monoclinic C₈H₁₁FN₆O₇ in Cc; r2SCAN+rVV10; average Bader charge of C 1.09 e; average Bader charge of H 0.51 e; average Bader charge of O -1.03 e; average Bader charge of N -1.06 e; average Bader charge of F -0.68 e